First-principles data

high-temperature tetragonal NbPO5 | MACE-MPA-0 (machine-learned potential) | volume of the unit cell (14 atoms): 179.4 Å³
2H-AgCoO2 in P63/mmc | r²SCAN+U | unit-cell volume: 87.20 Å³ | number of formula units Z: 2
Ge2Ga2S5 in No. 164 | rev-vdW-DF2 | unit-cell volume (9 atoms): 173.8 Å³ | volume per atom: 19.31 Å³
Fe2CrVTa4 in No. 123 | DFT (r2SCAN) | unit-cell volume: 234.9 Å³ | number of atoms in the cell: 16